Simulation summary

1. L21 AlCo2Ta: r2SCAN conventional cell volume (Z = 4) 207.6 Å³, volume per atom 12.97 Å³
2. AsBeCaH (space group P3m1): MACE-MPA-0 (machine-learned potential) conventional cell volume 59.15 Å³, number of formula units Z 1
3. In2Ni3Pd (space group P-6m2): PBEsol conventional cell volume 94.86 Å³, number of atoms in the cell 6
4. Ce2OsSi3 (space group Fmmm): r2SCAN conventional cell volume 968.6 Å³, number of formula units Z 8
5. CrRh3 (space group Pm-3m): PBEsol conventional cell volume (4 atoms) 52.26 Å³, volume per atom 13.07 Å³
6. Al7AsInN5P2 (space group Pm): r2SCAN conventional cell volume 232.1 Å³, number of formula units Z 1
7. MnMo2O12Sc2 (space group Pbcn): r2SCAN conventional cell volume (68 atoms) 1170 Å³
8. Sn3As4 (space group P-43m): LDA conventional cell volume (7 atoms) 189.8 Å³
9. AgAsBa2Te (space group P63/mmc): r2SCAN+rVV10 conventional cell volume (10 atoms) 331.3 Å³
10. Al3InN4 (space group I4/mmm): r2SCAN conventional cell volume 152.1 Å³, number of atoms in the cell 16, volume per atom 9.507 Å³
11. rock-salt magnesium sulfide: PBE conventional cell volume (Z = 4) 142.9 Å³
12. Ta4Mn5Al (space group P4/mmm): r2SCAN conventional cell volume (Z = 1) 144.9 Å³
13. SrClBr (space group P4/nmm): PBEsol conventional cell volume (6 atoms) 179.7 Å³, volume per atom 29.95 Å³
14. Bi4CaCo4Hf3Sc2Te2 (space group P3m1): r2SCAN conventional cell volume (16 atoms) 350.4 Å³, volume per atom 21.90 Å³
15. Fe8Mo2TiW (space group P3m1): PET-OMat-S (machine-learned potential) conventional cell volume (12 atoms) 147.0 Å³, volume per atom 12.25 Å³
16. Ho2PdGe6 (space group Amm2): r2SCAN conventional cell volume (18 atoms) 354.4 Å³